Calculated properties

Task: estimate the r2SCAN result for BaPt2Ge2 (C2/c).
Answer: magnitude of the Ge quadrupole coupling constant 45.6 MHz and highest NQR transition frequency for Ge 7.30 MHz

Q: What does r2SCAN give for ZrPt7Ge2 (I4/mmm)?
A: The average volume per atom is 16 Å^3/atom.

Q: What does r2SCAN give for BaSrPd2In2 (P-3m1)?
A: The reflectance at a wavelength of 450 nm is 40 %, the reflectance at a wavelength of 550 nm is 65 %, the reflectance at a wavelength of 633 nm is 66 % and the reflectance at a wavelength of 650 nm is 66 %.

Task: estimate the r2SCAN+rVV10 shifted to the HSE06 gap result for PdSO3 (C2/m).
Answer: calculated offset of the absorption onset above the band gap 0.76 eV, threshold energy for direct absorption of 10 per micrometer 3.46 eV, coefficient of direct absorption for 589 nm light 0.00 per μm and ideal solar cell efficiency for a 0.5 μm thick absorber with direct absorption only 7.2 %

Task: estimate the HSE06 result for Zn2SnS4 (I-4).
Answer: calculated minimum vertical gap between the valence and conduction bands 2.61 eV and calculated band gap with SOC 2.58 eV

Task: estimate the r2SCAN and r2SCAN+rVV10 result for K2NaBP2 (C2/m).
Answer: maximum polar-mode LO frequency ωLO 1177 cm^-1

Q: What does r2SCAN give for Na5LiCl6 (C2/m)?
A: The average Bader charge of Na is 0.88 e, the average Bader charge of Li is 0.93 e and the average Bader charge of Cl is -0.89 e.

Task: estimate the optB88-vdW result for V5W2 (R-3m).
Answer: mean density of states in a window of roughly ±0.2 eV centred on EF 1.264 states/eV per atom

Task: estimate the r2SCAN result for the (110) surface of ScZr4Te8 (C2/m).
Answer: surface energy 0.3 J m⁻²

Task: estimate the SevenNet-l3i5 (machine-learned potential) result for a neutral Ta-site vacancy (V_Ta) (15-fold site) in Ta4Cr3 (P6/mmm) (chromium-rich, 28 atoms/cell).
Answer: defect formation enthalpy ΔHf 3.2 eV

Task: estimate the PBEsol result for Ca2Au2GaSn3 (Cm) (at 0.5 GPa).
Answer: mean density of states in a window of roughly ±0.2 eV centred on EF 0.339 states/eV per atom

Task: estimate the r2SCAN+U result for CuMg14NiO16 (Pmmm).
Answer: nearest-neighbour Ni–O distance 2.04 Å, nearest-neighbour Cu–O distance 2.05 Å and nearest-neighbour Mg–O distance 2.06 Å

Task: estimate the r2SCAN result for Mg2Pd6P (Immm).
Answer: ε2^inter(0.5 eV) 66, ε2^inter(0.75 eV) 55, ε2^inter(1 eV) 43, ε2^inter(1.25 eV) 29, ε2^inter(1.5 eV) 22 and ε2^inter(2 eV) 11

Q: What does r2SCAN give for CdZn3Mn4S8 (P1)?
A: The shear modulus μ is 22 GPa and the modulus of elasticity in tension is 61 GPa.

Q: What does r2SCAN+rVV10 give for R3m MoS2(0001) grown on Pnma MoO3(100)?
A: The work per unit area to separate the interface into two free surfaces is 0.229 J m⁻², the shortest interatomic distance across the interface is 3.13 Å and the interface dipole barrier is -0.976 eV.

Q: What does r2SCAN give for C10H14N2O6 (C2)?
A: The r2SCAN gap without SOC is 3.58 eV.